compound, space group, method, bulk modulus B0 [GPa], expt.
CuBeSe₂, "P4̄m2, No. 115", r2SCAN, 76, -
argutite (GeO₂), -, optB86b-vdW, 222, bulk modulus 259 GPa (tetragonal)
Mo5Ge3, I4/mcm, r2SCAN, 231, -
CoSn, "C2/m, No. 12", MACE-MPA-0 (machine-learned potential), 133, -
Rb₂LiVS₄, "Fddd, No. 70", r2SCAN+rVV10, 19, -
MgCr₂SnSe₆, "R3, No. 146", r2SCAN, 72, -
La₄GeSeS₂, "P2/m, No. 10", r2SCAN+rVV10, 75, -
DyPS₄, "I4₁/acd, No. 142", r2SCAN, 46, -